BEEF-vdW run on InGa2Al2P3Sb2 (Cm, #8) finished: unit-cell volume (20 atoms) = 506.9 Å³
r2SCAN run on Ta2O5 (Cmmm, #65) finished: cell volume V = 194.0 Å³, number of formula units Z = 2
MACE-MPA-0 (machine-learned potential) run on Ce (P6_3/mmc, #194) (remark: doubtful: it relaxed to a cell whose proportions differ from the given one's by over 8%) finished: cell volume = 53.21 Å³, number of atoms in the cell = 2
PBEsol run on Zn2SSe (P3m1, #156) finished: unit-cell volume = 249.6 Å³, number of atoms in the cell = 12, volume per atom = 20.80 Å³
r²SCAN+rVV10 run on CrSnO2 (P6_3/mmc, #194) finished: cell volume V (Z = 2) = 105.0 Å³
PBE run on orthorhombic Sr2Ge (Pnma) finished: conventional cell volume (12 atoms) = 410.5 Å³
PET-MAD-S 1.6+D3(BJ) (machine-learned potential) run on MoSe2 (Cm) finished: unit cell volume (6 atoms) = 123.4 Å³, volume per atom = 20.57 Å³
SevenNet-l3i5 (machine-learned potential) run on Mg4MnPd5 (P4/mmm, #123) (remark: not the ground state) finished: volume of the unit cell (10 atoms) = 159.6 Å³, volume per atom = 15.96 Å³